{"compound": "Au₄In₂Sn", "space_group": "No. 166", "method": "r²SCAN", "DOS at EF with SOC [per eV per atom]": 0.31}
{"compound": "trigonal hafnium molybdate", "space_group": "No. 163", "system": "C incorporated on the O sublattice, Wyckoff position 12i (0.05, 0.36, 0.8), at the chemical potential limit that most favours the defect", "method": "r2SCAN+rVV10 with HSE06 band edges", "defect formation energy at the valence band maximum (q = +4) [eV]": -6.46, "defect formation energy at the valence band maximum (q = +3) [eV]": -4.13, "defect formation energy at the valence band maximum (q = +1) [eV]": 2.81, "defect formation energy at the valence band maximum (q = 0) [eV]": 6.21, "defect formation energy at the valence band maximum (q = -1) [eV]": 10.25, "defect formation energy at the valence band maximum (q = -2) [eV]": 13.56}
{"compound": "La₃BiO₇", "space_group": "No. 63", "method": "r²SCAN", "highest infrared-active longitudinal optical mode frequency [cm-1]": 614}
{"compound": "B5PAs3Sb", "space_group": "R3m", "system": "+1% biaxial strain in the (10-10) plane", "method": "PBEsol", "elastic strain energy [meV atom⁻¹]": 2.873, "average of the two in-plane principal stresses (tension taken as positive) [GPa]": 3.283}